ordered Hf0.25Ti1.75N (Imm2), (010) facet, slab thickness = 10.4 Å
functional: vdW-DF-C09
remark: doubtful: it includes the strain energy of another functional's geometry
surface energy: 2.90 J/m²

CuGa0.875Al0.125Se2 (I-42d), random solid solution
functional: r²SCAN
mean nearest neighbour distances (Al–Se): 2.41 Å
mean nearest neighbour distances (Ga–Se): 2.43 Å